Calculations on a (2-1-12)-oriented surface of NaNiIO6 (P312, #149) (nonmagnetic calculation) with r2SCAN+U yield a surface IP of 5.86 eV.